DFT results

According to r²SCAN+rVV10, Ag5BiTe4 (Pmmn) has a nearest neighbours (Ag–Te) of 2.74 Å and a nearest neighbours (Bi–Te) of 2.98 Å.
At the r²SCAN level, BaPt2Ga3 (Cmcm) shows a nearest neighbours (Pt–Ga) of 2.54 Å, a nearest neighbours (Ga–Ga) of 2.60 Å and a nearest neighbours (Ba–Ga) of 3.43 Å.
According to r²SCAN, c-Zr3N4 (I-43d) has a nearest neighbours (Zr–N) of 2.22 Å.
According to r²SCAN, LaAgOTe (P4/nmm) has a nearest neighbours (La–O) of 2.41 Å and a nearest neighbours (Ag–Te) of 2.90 Å.
According to r²SCAN, AmP3O9 (C2221) has a nearest neighbours (P–O) of 1.48 Å and a nearest neighbours (Am–O) of 2.36 Å.
According to r²SCAN, V5Si (Cmmm) has a nearest neighbours (V–V) of 2.51 Å and a nearest neighbours (V–Si) of 2.59 Å.
At the r²SCAN+rVV10 level, YZnInSe3 (Pnma) shows a nearest neighbours (Zn–Se) of 2.43 Å, a nearest neighbours (Y–Se) of 2.85 Å and a nearest neighbours (In–Se) of 3.30 Å.
According to r²SCAN, CaMn2C2 (Fddd) has a nearest neighbours (Mn–C) of 1.95 Å and a nearest neighbours (Ca–C) of 2.69 Å.
At the r²SCAN level, Fe7Ni5P4 (P1) shows a nearest neighbours (Ni–P) of 2.18 Å and a nearest neighbours (Fe–P) of 2.29 Å.
According to r²SCAN, CeCr6S8 (R-3) has a nearest neighbours (Cr–S) of 2.34 Å and a nearest neighbours (Ce–S) of 2.84 Å.
At the r²SCAN+rVV10 level, Ba2Te2S5 (P-1) shows a nearest neighbours (Te–S) of 2.39 Å and a nearest neighbours (Ba–S) of 3.19 Å.
At the r²SCAN level, Zr2IrZn (P21/m) shows a nearest neighbours (Zr–Ir) of 2.68 Å and a nearest neighbours (Ir–Zn) of 2.76 Å.
According to r²SCAN+rVV10, K4CeY3Se8 (R-3m) has a nearest neighbours (Y–Se) of 2.89 Å, a nearest neighbours (Ce–Se) of 2.96 Å and a nearest neighbours (K–Se) of 3.23 Å.
According to r²SCAN+rVV10, Tl2BaSnTe4 (I-42m) has a nearest neighbours (Sn–Te) of 2.80 Å, a nearest neighbours (Tl–Te) of 3.37 Å and a nearest neighbours (Ba–Te) of 3.45 Å.
According to r²SCAN, AgCrZrS4 (Imma) has a nearest neighbours (Cr–S) of 2.45 Å, a nearest neighbours (Ag–S) of 2.47 Å and a nearest neighbours (Zr–S) of 2.57 Å.
At the r²SCAN+U level, Sr2CoTiO6 (P4/mmm) shows a nearest neighbours (Co–O) of 1.85 Å, a nearest neighbours (Ti–O) of 1.95 Å and a nearest neighbours (Sr–O) of 2.67 Å.
At the r²SCAN level, MgSiB (R3m) shows a nearest neighbours (Si–B) of 2.01 Å and a nearest neighbours (Mg–B) of 2.49 Å.
At the r²SCAN+rVV10 level, CH8N3O4PS (C2/c) shows a nearest neighbours (H–O) of 1.00 Å, a nearest neighbours (H–N) of 1.01 Å, a nearest neighbours (C–N) of 1.33 Å, a nearest neighbours (P–O) of 1.51 Å and a nearest neighbours (C–S) of 1.70 Å.
According to r²SCAN, La2CuSnS5 (Cmc21) has a nearest neighbours (Cu–S) of 2.28 Å, a nearest neighbours (Sn–S) of 2.61 Å and a nearest neighbours (La–S) of 2.89 Å.
According to r²SCAN+U+rVV10, Ni(H2PO4)2·2H2O (P21/c) has a nearest neighbours (H–O) of 0.99 Å, a nearest neighbours (P–O) of 1.51 Å and a nearest neighbours (Ni–O) of 2.06 Å.
According to r²SCAN+rVV10, KY2CuBr8 (P-1) has a nearest neighbours (Cu–Br) of 2.29 Å, a nearest neighbours (Y–Br) of 2.68 Å and a nearest neighbours (K–Br) of 3.07 Å.
At the r²SCAN+rVV10 level, K2Ag2NpSe4 (C2/m) shows a nearest neighbours (Ag–Se) of 2.62 Å, a nearest neighbours (Np–Se) of 2.84 Å and a nearest neighbours (K–Se) of 3.33 Å.
At the r²SCAN+rVV10 level, Na2TbInCl6 (R3) shows a nearest neighbours (Tb–Cl) of 2.65 Å, a nearest neighbours (Na–Cl) of 2.72 Å and a nearest neighbours (In–Cl) of 3.03 Å.
At the r²SCAN level, ZrPd2Pt (Cmcm) shows a nearest neighbours (Pd–Pd) of 2.79 Å, a nearest neighbours (Pd–Pt) of 2.79 Å and a nearest neighbours (Zr–Pt) of 2.82 Å.
According to r²SCAN, Ca2Al3 (Fdd2) has a nearest neighbours (Al–Al) of 2.66 Å and a nearest neighbours (Ca–Al) of 3.13 Å.
According to r²SCAN, Ag2AuSbS4 (Pmn21) has a nearest neighbours (Au–S) of 2.31 Å, a nearest neighbours (Sb–S) of 2.33 Å and a nearest neighbours (Ag–S) of 2.53 Å.
At the r²SCAN level, CaNiIn2 (Cmcm) shows a nearest neighbours (Ni–In) of 2.66 Å and a nearest neighbours (Ca–Ni) of 2.91 Å.
At the r²SCAN level, AgPd4O8 (C2/m) shows a nearest neighbours (Pd–O) of 2.00 Å and a nearest neighbours (Ag–O) of 2.32 Å.
According to r²SCAN+rVV10, C8H8N2S2 (P21/c) has a nearest neighbours (H–N) of 1.02 Å, a nearest neighbours (C–H) of 1.08 Å, a nearest neighbours (C–N) of 1.32 Å, a nearest neighbours (C–C) of 1.39 Å and a nearest neighbours (C–S) of 1.68 Å.
At the r²SCAN level, Cu2PSe4 (I-42m) shows a nearest neighbours (P–Se) of 2.24 Å and a nearest neighbours (Cu–Se) of 2.38 Å.
According to r²SCAN+U, low-temperature tetragonal La2NiO4 has a nearest neighbours (Ni–O) of 1.96 Å and a nearest neighbours (La–O) of 2.34 Å.
At the r²SCAN level, Hf4Fe3Al16 (P4/mmm) shows a nearest neighbours (Fe–Al) of 2.28 Å, a nearest neighbours (Al–Al) of 2.54 Å and a nearest neighbours (Hf–Al) of 2.90 Å.